Formula & Space group & Method & Remark & Result \\
\hline
Ba2Ge2Se3Te3 & Cm & DFT-LDA & - & unit-cell volume (20 atoms) 579.4 Å³; volume per atom 28.97 Å³ \\
Zr3Fe7ZnAl & R3m & r2SCAN meta-GGA & - & unit-cell volume (hexagonal axes, Z = 3) 517.7 Å³ \\
B2 MnV & - & r2SCAN meta-GGA & - & unit-cell volume 23.31 Å³; number of formula units Z 1 \\
CaRhBi2 intermetallic & P4/nmm & r2SCAN meta-GGA & - & unit-cell volume (8 atoms) 206.9 Å³; volume per atom 25.86 Å³ \\
Y11Rh4Zn9 intermetallic & Cmmm & r2SCAN meta-GGA & - & unit-cell volume (48 atoms) 1030 Å³ \\
VMoAs2 (vanadium molybdenum arsenide) & P-3m1 & LAK & - & unit-cell volume 63.79 Å³; number of formula units Z 1; volume per atom 15.95 Å³ \\
Rb4Na2PdGe2S8 & P-1 & rev-vdW-DF2 & - & unit-cell volume (17 atoms) 460.0 Å³; volume per atom 27.06 Å³ \\
MoIr3 intermetallic & P-6m2 & r2SCAN meta-GGA & - & unit-cell volume 57.91 Å³; number of atoms in the cell 4; volume per atom 14.48 Å³ \\
Mg3SeTe2 & P3m1 & PET-OMAD-S (machine-learned potential) & - & unit-cell volume (6 atoms) 184.8 Å³ \\
Ge2SiN4 & R3m & DFT (PBEsol) & - & unit-cell volume (hexagonal axes, Z = 6) 394.2 Å³; volume per atom 9.387 Å³ \\
orthorhombic CaZrO3 & - & MACE-MPA-0 (machine-learned potential) & - & unit-cell volume (Z = 4) 267.2 Å³ \\
LuSbSe & I4/mmm & HSE06 hybrid DFT & - & unit-cell volume 293.3 Å³; number of formula units Z 4 \\
LaPdCuZn intermetallic & R3m & r²SCAN+rVV10 & - & unit-cell volume (hexagonal axes) 236.6 Å³; number of formula units Z 3 \\
TmAu2 intermetallic & I4/mmm & DFT (PBEsol) & - & unit-cell volume 120.6 Å³; number of atoms in the cell 6 \\
Ti2Co3Sn2 & R3m & r2SCAN meta-GGA & - & unit-cell volume (hexagonal axes) 318.2 Å³; number of atoms in the cell 21 \\
BiSc3SeTe5 & Cm & DFT-LDA & - & unit-cell volume 557.1 Å³; number of formula units Z 2 \\
RbHSe·H2O & Cmc2_1 & r²SCAN+rVV10 & - & unit-cell volume 416.6 Å³; number of atoms in the cell 24 \\
CsCuF6 (cesium copper fluoride) & R-3 & DFT (PBEsol) & doubtful: two programs disagree under PBEsol & unit-cell volume (hexagonal axes) 398.2 Å³; number of formula units Z 3; volume per atom 16.59 Å³ \\
Hf2GeTiO8 & C222 & MACE-MPA-0 (machine-learned potential) & - & unit-cell volume 306.7 Å³; number of formula units Z 2; volume per atom 12.78 Å³ \\
CeCrGe3 (cerium chromium germanide) & P6_3/mmc & r2SCAN meta-GGA & - & unit-cell volume (10 atoms) 192.1 Å³ \\
C4O6 & P21/c & HSE06+D3(BJ) & - & unit-cell volume (20 atoms) 238.6 Å³ \\
C2HgN2O2 & Cmce & r²SCAN+D3(BJ) & - & unit-cell volume 419.9 Å³; number of atoms in the cell 28 \\
AgBiS2 (silver bismuth sulfide) & R-3m & SevenNet-0 (machine-learned potential) & - & unit-cell volume (hexagonal axes, Z = 3) 271.4 Å³ \\
Ca2Cr2Ge2C & I4/mmm & r²SCAN+rVV10 & - & unit-cell volume (Z = 2) 245.7 Å³; volume per atom 17.55 Å³ \\
SrCrNiP2 (strontium chromium nickel phosphide) & I-4m2 & MACE-MPA-0 (machine-learned potential) & - & unit-cell volume 177.5 Å³; number of atoms in the cell 10; volume per atom 17.75 Å³ \\
KCaSb (potassium calcium antimonide) & P4/nmm & r2SCAN meta-GGA & - & unit-cell volume (6 atoms) 234.5 Å³; volume per atom 39.08 Å³ \\
Hg3Zn3TeS2Se3 & P31m & PET-OMat-S (machine-learned potential) & - & unit-cell volume 320.8 Å³; number of atoms in the cell 12 \\
SiGe2C & P-4m2 & DFT (PBE) & - & unit-cell volume (Z = 1) 67.95 Å³ \\
YRhIrGe2 (yttrium rhodium iridium germanide) & P4/nmm & r2SCAN meta-GGA & - & unit-cell volume (Z = 2) 175.6 Å³ \\
SiGe & Cmc21 & DFT (PBEsol) & - & unit-cell volume 169.7 Å³; number of formula units Z 4 \\
NbWSi4 (niobium tungsten silicide) & Cmmm & r2SCAN meta-GGA & - & unit-cell volume 167.7 Å³; number of atoms in the cell 12 \\
W3Mo4 intermetallic & I4/mmm & optPBE-vdW & - & unit-cell volume 224.9 Å³; number of formula units Z 2 \\